| compound | system | theory | remark | result |
|---|---|---|---|---|
| interfacial Be_Ge or Be_Si defect in the Ge/Si(001) heterostructure | areal density 1.69 × 10¹⁴ cm⁻² | r²SCAN | - | energy change on moving the impurity from the main interface site to a substitutional site in the silicon interior 1.07 eV; relative energy ΔE (Si site, Si atomic layer 6, main interface site = 0) 1.02 eV; relative energy (Si site in the 3rd Si atomic layer vs. main interface site) 0.87 eV; ΔE (substituting for Si in Si atomic layer 2, relative to the main interface site) 0.77 eV; energy of the substitutional solute in the first atomic layer on the Si side, relative to the primary interface site 0.44 eV; energy of the substitutional solute in the first atomic layer on the Ge side, relative to the primary interface site 0.32 eV |
| interfacial Zn_Ge or Zn_Si defect in the Ge/Si(110) heterostructure | areal density 1.59 × 10¹⁴ cm⁻² | HSE06 | - | energy change on moving the impurity from the main interface site to a substitutional site in the silicon interior 0.92 eV; ΔE (substituting for Ge in Ge atomic layer 2, relative to the main interface site) 0.00 eV; energy change on moving the impurity from the main interface site to a substitutional site in the germanium interior -0.10 eV |
| Si0.5Ge0.5/Si(001) heterojunction with Ga on an interfacial Ge or Si site | areal density 1.69 × 10¹⁴ cm⁻² | r²SCAN | the alloy is an ordered stand-in | energy for Si-site substitution in the second Si0.5Ge0.5 atomic layer with respect to the main interfacial site 0.00 eV; site energy when replacing germanium in the interior of Si0.5Ge0.5, with the main interface site taken as zero 0.00 eV; site energy when replacing silicon in the interior of Si0.5Ge0.5, with the main interface site taken as zero -0.06 eV |
| Cl as an interstitial at the interface of In0.25Ga0.75As on GaAs(001) | 1.56×10¹⁴ per cm² | HSE06 | - | energy of an interstitial in GaAs away from the interface, relative to the main interface site 0.41 eV; E(interstitial at interface) − E(main interface site) 0.00 eV; energy of an interstitial in In0.25Ga0.75As away from the interface, relative to the main interface site -0.06 eV |
| Cl interstitial at the interface between TiC(111) and 4H-SiC(0001) | areal density 3.05 × 10¹⁴ cm⁻² | r²SCAN | a lone dopant may differ; an idealized interface; this method failed its lab check on Si and Ge | site energy of the impurity at an interstitial position inside 4H-SiC, measured from the main interface site 5.99 eV; E(interstitial at interface) − E(main interface site) 0.00 eV; energy of an interstitial in TiC away from the interface, relative to the main interface site 0.65 eV |
| interstitial F atom at the GeO2-on-Ge(001) interface | areal density 1.55 × 10¹⁴ cm⁻² | r²SCAN | a nearly equal site gives another shift; energies inside the insulator are largely the cost of charging the slab; a lone dopant may differ; an idealized interface; this method failed its lab check | interstitial site energy in the bulk-like region of Ge, referenced to the main interfacial site 0.94 eV; E(interstitial at interface) − E(main interface site) 0.00 eV; site energy when replacing oxygen in the interior of GeO2, with the main interface site taken as zero 1.23 eV; energy of an interstitial in GeO2 away from the interface, relative to the main interface site 1.78 eV |
| Si0.5Ge0.5/Si(001) heterojunction with S on an interfacial Ge or Si site | areal density 1.69 × 10¹⁴ cm⁻² | r²SCAN | the alloy is an ordered stand-in | site energy when replacing silicon in the interior of Si0.5Ge0.5, with the main interface site taken as zero 0.15 eV; site energy when replacing germanium in the interior of Si0.5Ge0.5, with the main interface site taken as zero 0.04 eV |
| substitutional Y on the Ti site at the Ti5Si3(10-11)/Si(001) interface | areal density 1.69 × 10¹⁴ cm⁻² | HSE06 | the contact is strongly strained; an idealized interface; the same calculation in r2SCAN failed its lab check | energy difference ΔE for Ti-site substitution in the first Ti5Si3 atomic layer, measured from the main interface site 0.00 eV; site energy when replacing titanium in the interior of Ti5Si3, with the main interface site taken as zero 1.40 eV |